Calculated properties

Mn2Pt9Zn (P4/mmm) by r2SCAN => magnetisation 0.59 T, spin polarisation at Fermi level 15 %
BaH4O2I2 (C2/c) by HSE06 => calculated widest gap near the Fermi level 4.781 eV, calculated gap between filled and empty levels 4.781 eV
GaVO4 (F-43m) by r²SCAN+D3(BJ) (remark: without LO-TO splitting) => highest zone-center phonon frequency 1048 cm-1
PtSmGe (Pmmn) by r2SCAN (remark: 4f levels left out) => calculated band gap with spin-orbit coupling 0.00 eV
PtSnTiSe6 (P3m1) by HSE12s (remark: doubtful) => calculated band gap 0.37 eV
Ca6N3HI2 (P-3m1) by r2SCAN => calculated least direct gap with spin-orbit coupling 2.70 eV
Ga6PtY (P4/mmm) by r2SCAN => permittivity at 633 nm (ε1) -3.0, permittivity at 633 nm (ε2) 26
VUSr2O6 (P2_1/c) by r²SCAN+U => sizes of spin moments (with spin-orbit coupling, U) 0.81 μB, sizes of spin moments (with spin-orbit coupling, V) 1.52 μB
ZrCoAs (F-43m) by r2SCAN => density 7.66 g/cm³, energy above competing phases -3 meV/atom, cohesive energy 5.30 eV/atom
PtPr2BaO5 (P4/mbm) by r2SCAN => nearest neighbours (Pt–O) 2.01 Å, nearest neighbours (Pr–O) 2.34 Å, nearest neighbours (Ba–O) 2.98 Å
C3H11ClNOP (P-1) by HSE06 => calculated band gap 6.59 eV
2H-TaS2 (P63/mmc), +3% biaxial strain in the (0001) plane by rSCAN => density of states within about 0.2 eV of the Fermi level 0.867 states/eV per atom
cubic CaF2, H interstitial adjacent to Na substituting for Ca (H_i–Na_Ca) by PBE0 => transition level above valence band (+1/0) 1.15 eV, transition level above valence band (0/-2) 7.14 eV
CaPt2GaSn (P4/nmm) by r2SCAN => electrons per atom (filled shells, Sn 5s) 1.5, band centre from the Fermi level (filled shells, Sn 5s) -8.07 eV, electrons per atom (filled shells, Sn 5p) 3.0, band centre from the Fermi level (filled shells, Sn 5p) -3.61 eV
Mg2KRbAs2 (P4mm) by r²SCAN+rVV10 shifted to the HSE06 gap => calculated onset above band gap 0.12 eV, onset of direct absorption at 10 per μm 3.03 eV, direct absorption at 589 nm 1.7 per μm, efficiency of an ideal solar cell 0.5 μm thick by direct absorption 20.2 %
amorphous HfAl2O5, Rh on Al's site, mean over sites by HSE06 (remark: this method failed its lab check; a learned potential made the glass) => effective correlation energy U (charge 0) 1.45 eV, effective correlation energy U (charge -1) 1.25 eV
Ga2CaS4 (Fddd) by r2SCAN => hole mass (along c) 0.51 m_e, hole mass (along b) 1.7 m_e, hole mass (along a) 1.8 m_e
OsOF3 (Cmcm) by r²SCAN+rVV10 shifted to the HSE06 gap => calculated onset above band gap 0.23 eV, onset of direct absorption at 10 per μm 2.54 eV, direct absorption at 589 nm 0.00 per μm, efficiency of an ideal solar cell 0.5 μm thick by direct absorption 10.5 %
VMn3Br8 (R-3m) by HSE06 => calculated least direct gap 3.85 eV
SrKSb (P4/nmm), same cell size and shape as KCaSb by MVS => onset of strong absorption (10 per μm) 2.790 eV, reflectance at 589 nm 21.53 %, refractive index at 589 nm 2.730, extinction coefficient at 589 nm 0.041, refractive index at 193 nm 1.040, extinction coefficient at 193 nm 1.236
Ag2AsS3 (Imm2) by r²SCAN+D3(BJ)-ATM (remark: doubtful: it includes the strain energy of another functional's geometry) => formation energy -0.17 eV/atom
VScLiF6 (P4_2nm) by r²SCAN+U => other spins edge below the valence band top 4.97 eV, other spins edge above the conduction band bottom 0.04 eV
SnTaHf6 (Pm-3) by r2SCAN => absorption of a small sphere in water (400 to 700 nm) 16 μm²/μm³, absorption of a small sphere in water (700 to 1350 nm) 4.2 μm²/μm³
InTi4GeC2 (P-6m2) by PBEsol => volume 13.8 Å³/atom